- KClF (I4/mmm): DFT (r2SCAN) electron DOS effective mass 2.4 m_e, effective density of states in the conduction band at room temperature 9.3e+19 cm^-3, energy separation to the next conduction band 2.95 eV, hole effective mass 3.0 m_e, m$_{h}$* (DOS) 10 m_e, effective valence band density of states (300 K) 8.1e+20 cm^-3
- Bi2MnS4 (C2/m): Boltzmann equation in r2SCAN+rVV10 off-diagonal fraction κ$_{OD}$/κ$_{L}$ at room temperature (BTE, r2SCAN) 20.00 %, mean fractional phonon linewidth at room temperature from r²SCAN Boltzmann transport calculations 5.50 %
- Zn2CoWO6 (R3, rhombohedral): r2SCAN+U elastic stiffness C11 280 GPa, elastic stiffness C12 140 GPa, elastic stiffness C13 103 GPa, elastic stiffness C33 239 GPa, elastic stiffness C44 58.3 GPa, elastic stiffness C14 8.6 GPa
- Cr$_{2}$TeSe$_{2}$ (Immm, no. 71): DFT (r2SCAN) ratio of absorption cross-section to particle volume for a small sphere suspended in water at wavelengths of 400 to 700 nm 15 μm²/μm³, ratio of absorption cross-section to particle volume for a small sphere suspended in water at wavelengths of 700 to 1350 nm 6.2 μm²/μm³
- holmium platinum germanide (Ho$_{2}$Pt$_{9}$Ge$_{3}$) (C2/c, no. 15): DFT (r2SCAN) mean Bader charge on holmium atoms 1.80 e, mean Bader charge on platinum atoms -0.64 e, mean Bader charge on germanium atoms 0.71 e
- Ba$_{2}$Pd$_{3}$CuGa$_{4}$ intermetallic (P$\bar{4}$m2, no. 115): DFT (r2SCAN) ratio of absorption cross-section to particle volume for a small sphere suspended in water at wavelengths of 400 to 700 nm 31 μm²/μm³, ratio of absorption cross-section to particle volume for a small sphere suspended in water at wavelengths of 700 to 1350 nm 4.5 μm²/μm³
- a-(Ta$_{2}$O$_{5}$)$_{0.266}$(TiO$_{2}$)$_{0.342}$(ZrO$_{2}$)$_{0.266}$(HfO$_{2}$)$_{0.127}$: r2SCAN+rVV10 (remark: a learned potential made the glass; this method failed its lab check; its conductivities tend to be low) κ$_{AF}$ at 600 K 0.975 W m-1 K-1
- Hf$_{3}$Rh$_{2}$CuAl$_{3}$ intermetallic (P$\bar{6}$2m, no. 189): DFT (r2SCAN) elastic stiffness C11 258 GPa, elastic stiffness C12 98.9 GPa, elastic stiffness C13 132 GPa, elastic stiffness C33 199 GPa, elastic stiffness C44 107 GPa
- barium ytterbium oxide (BaYb$_{2}$O$_{4}$) (Pnma, no. 62): DFT (r2SCAN) elastic stiffness C11 201 GPa, elastic stiffness C12 71.9 GPa, elastic stiffness C13 89.2 GPa, elastic stiffness C22 273 GPa, elastic stiffness C23 85.2 GPa, elastic stiffness C33 212 GPa
- O3-NaCoO2 (R-3m): DFT (r2SCAN) average volume per atom 9.3 Å3/atom
- RuRh$_{3}$Sn$_{8}$ intermetallic (P422, no. 89): SevenNet-0 (machine-learned potential) formation energy -0.38 eV/atom
- LaSc$_{2}$Rh intermetallic (P4/mmm, no. 123): DFT (r2SCAN) λ$_{dip}$ (reflectance) 580 nm, reflectance at the dip 60 %
- Sr2Ir5B4 (Fmmm): DFT (r2SCAN) Drude plasma frequency 3.39 eV, root-mean-square Fermi velocity 3.95 ×10⁵ m/s, ρ$_{0λ}$ product 20.6 ×10⁻¹⁶ Ω m², lowest free-carrier plasma energy 3.10 eV, max. plasma freq. 3.55 eV, product of resistivity and electron mean free path along the most favourable axis 19.6 ×10⁻¹⁶ Ω m²
- manganese boride (Mn$_{7}$B$_{3}$) (P6$_{3}$mc, no. 186): DFT (r2SCAN) (ρλ)_max (worst transport axis) 36.0 ×10⁻¹⁶ Ω m², spin polarization of the current 17 %
- Ni$_{2}$FeTi$_{3}$(PO$_{4}$)$_{6}$ (R3, no. 146): r2SCAN+U electric field gradient V$_{zz}$ at Fe -17.8 ×10²¹ V/m², EFG asymmetry (Fe) 0.00
- ScHf$_{4}$Ti intermetallic (Amm2, no. 38), (100) in-plane biaxial strain of +2.4%, no out-of-plane cell relaxation: DFT (r2SCAN) min. optical phonon freq. at Γ (imag. as negative) 92.45 cm⁻¹
- CuPd (110) deposited on La$_{2}$SiO$_{5}$ (100): r2SCAN+rVV10 with HSE06 band edges n-type barrier height 3.22 eV
- CeSeCl (P4/nmm, no. 129): WC maximum site-projected spin moment 0.938 Bohr magnetons
- CaBi4O9 (P2/c), O vacancy, site 2f at 0.5 0.43 0.25: r2SCAN with HSE06 band edges (remark: further charges may be stable; From another starting structure this defect rearranged the whole cell, so a lower form exists, its energies are upper limits, and its levels may be wrong) number of singly occupied orbitals in the +2 charge state 0.00, number of singly occupied orbitals in the 0 charge state 0.00, number of singly occupied orbitals in the -1 charge state 1, number of singly occupied orbitals in the -2 charge state 0.00
- LaYMg (Cmcm): DFT (r2SCAN) formation energy -0.06 eV/atom
- hafnium titanium tantalum nitride (HfTi$_{2}$TaN$_{4}$) (P2/m, no. 10): DFT (r2SCAN) average volume per atom 10.3 Å3/atom
- magnesium silver indium antimonide (Mg$_{2}$Ag$_{7}$InSb$_{2}$) (Cmmm, no. 65): DFT (r2SCAN) per-atom electron population of the occupied Ag(4d) states 9.8, Ag 4d-band center vs. E$_{F}$ (occupied states) -4.97 eV, per-atom electron population of the occupied In(5s) states 1.4, In 5s-band center vs. E$_{F}$ (occupied states) -5.87 eV, per-atom electron population of the occupied In(5p) states 2.5, In 5p-band center vs. E$_{F}$ (occupied states) -3.36 eV
- potassium neptunium vanadium sulfide (K$_{3}$NpV$_{2}$S$_{6}$) (C2/m, no. 12): DFT (r2SCAN) site-projected magnetic moment of Np 3.13 Bohr magnetons, site-projected magnetic moment of V 2.09 Bohr magnetons
- Hf$_{2}$Zn intermetallic (I4/mmm, no. 139): DFT (r2SCAN) per-atom electron population of the occupied Hf(5d) states 3.2, Hf 5d-band center vs. E$_{F}$ (occupied states) -1.83 eV, per-atom electron population of the occupied Zn(3d) states 9.9, Zn 3d-band center vs. E$_{F}$ (occupied states) -7.42 eV